{"formula": "cotunnite-type SnCl2", "sg": "Pnma", "xc": "r²SCAN+rVV10", "highest phonon frequency [cm-1]": 260, "highest longitudinal phonon frequency at gamma [cm-1]": 260, "mean phonon frequency [cm-1]": 121, "Debye temperature of the mean phonon frequency [K]": 232, "widest phonon gap [cm-1]": 0, "zero point energy [meV/atom]": 22.5}
{"formula": "orthorhombic Ge₄MgY₄", "sg": "Pnma", "xc": "DFT (r2SCAN)", "volume [Å³ per atom]": 23}
{"formula": "tetragonal CaF₈LiU", "sg": "I4̄", "xc": "hybrid DFT (HSE06)", "sizes of the largest moments within atomic spheres (U) [μB]": 0.87}
{"formula": "cubic NpS₂", "sg": "Fm3̄m", "xc": "r²SCAN shifted to the HSE06 gap", "refractive index at long wavelengths": 2.80, "electronic permittivity": 7.87, "refractive index at 589 nm": 3.12, "onset of direct absorption at 1 per μm [eV]": 2.48, "calculated onset above band gap [eV]": 0.59, "onset of direct absorption at 10 per μm [eV]": 2.71}
{"formula": "orthorhombic Ge₆Mg₅Pr₄", "sg": "Cmc2₁", "xc": "DFT (r2SCAN)", "bulk modulus [GPa]": 63}
{"formula": "tetragonal Gd₂O₂Pb", "sg": "I4/mmm", "xc": "hybrid DFT (HSE06)", "calculated band gap [eV]": 0.0}
{"formula": "tetragonal Ga₃La₂PdZn₄", "sg": "P4̄m2", "xc": "DFT (r2SCAN)", "mean Bader basin volume (La) [Å³]": 22.8, "mean Bader basin volume (Pd) [Å³]": 21.4, "mean Bader basin volume (Zn) [Å³]": 16.9, "mean Bader basin volume (Ga) [Å³]": 20.0}
{"formula": "triclinic C₁₈H₂₂CoN₄O₁₆", "sg": "P1̄", "xc": "r²SCAN+rVV10", "mean Bader basin volume (N) [Å³]": 7.3, "mean Bader basin volume (H) [Å³]": 5.3, "mean Bader basin volume (Co) [Å³]": 9.0, "mean Bader basin volume (C) [Å³]": 9.2, "mean Bader basin volume (O) [Å³]": 15.7}
{"formula": "Rh4AlSi3", "sg": "R3", "xc": "DFT (r2SCAN)", "electrons per atom (filled shells, Rh 4d)": 8.4, "band centre from the Fermi level (filled shells, Rh 4d) [eV]": -3.29, "electrons per atom (filled shells, Al 3p)": 2.1, "band centre from the Fermi level (filled shells, Al 3p) [eV]": -4.73, "electrons per atom (filled shells, Si 3p)": 2.6, "band centre from the Fermi level (filled shells, Si 3p) [eV]": -4.80}
{"formula": "hexagonal InKSi", "sg": "P6̄m2", "xc": "GAM", "calculated smallest direct gap [eV]": 0.588}
{"formula": "Yb2Fe3Si5", "sg": "P4/mnc", "xc": "DFT (r2SCAN)", "net spin moment (with spin-orbit coupling) [μB per formula unit]": 0.65}
{"formula": "rhombohedral CGaZr₂", "sg": "R3̄m", "case": "(101̄4) slab, top layer Zr, then GaC", "xc": "DFT (r2SCAN)", "work function [eV]": 3.5}
{"formula": "MgSb₂O₆ (001) (P4₂/mnm)/BaSnF₆ (011̄2) (R3̄) heterojunction", "xc": "r²SCAN+rVV10 with HSE06 band edges", "valence offset (film less substrate) [eV]": 3.23, "conduction offset (film less substrate) [eV]": -1.25}
{"formula": "cubic CdLu₂Se₄", "sg": "Fd3̄m", "xc": "r²SCAN+rVV10", "field gradient's asymmetry (Se)": 0.00}
{"formula": "monoclinic gadolinium iodide", "sg": "C2/m", "xc": "r²SCAN+rVV10", "volume [Å³ per atom]": 43}
{"formula": "monoclinic As₂Ba₂Ca", "sg": "P2₁/c", "xc": "r²SCAN+rVV10", "density [g/cm³]": 4.39, "energy above competing phases [meV/atom]": 4, "cohesive energy [eV/atom]": 3.94}
{"formula": "hexagonal ruthenium monoboride", "sg": "P6̄m2", "case": "substitutional Bi impurity at the Ru site, site fraction 1/18", "xc": "MACE-MPA-0 (machine-learned potential)", "substitution energy [eV]": 4.5}
{"formula": "triclinic BiO₅PPb", "sg": "P1̄", "xc": "r²SCAN shifted to the HSE06 gap + SOC", "onset of direct absorption at 1 per μm [eV]": 4.44, "calculated onset above band gap [eV]": 0.08, "onset of direct absorption at 10 per μm [eV]": 4.62, "direct absorption at 589 nm [per μm]": 0.00, "efficiency of an ideal solar cell 0.5 μm thick by direct absorption [%]": 0.0}
{"formula": "NdMn2Si2", "sg": "I4/mmm", "xc": "DFT (r2SCAN)", "colour CIELAB (L*)": 76, "colour CIELAB (a*)": -5, "colour CIELAB (b*)": 3, "colour CIELAB (C*)": 6}
{"formula": "rhombohedral Cu₂Ga", "sg": "R3m", "case": "(112̄0) slab", "xc": "DFT-PBEsol", "surface energy [J/m²]": 1.4}
{"formula": "monoclinic BiO₃Sr", "sg": "P2₁/c", "case": "(010)-plane biaxial strain: +1.5%", "xc": "DFT (r2SCAN)", "mean electron mass [electron masses]": 0.38}
{"formula": "BaNbO₃ (110) (Pm3̄m)/CuGaSe₂ (110) (I4̄2d)", "xc": "r²SCAN+rVV10", "shortest distance across [Å]": 1.88, "interface dipole [eV]": -0.78}
{"formula": "tetragonal MgNiPd₂", "sg": "P4/mmm", "xc": "DFT (r2SCAN)", "plasma frequency [eV]": 3.30, "rms Fermi velocity [×10⁵ m/s]": 3.88, "resistivity times mean free path [×10⁻¹⁶ Ω m²]": 20.2, "lowest plasma frequency [eV]": 3.26, "highest plasma frequency [eV]": 3.32, "resistivity times mean free path along best axis [×10⁻¹⁶ Ω m²]": 20.0}
{"formula": "tetragonal Mn₂Ni", "sg": "I4/mmm", "xc": "DFT (r2SCAN)", "volume [Å³ per atom]": 13}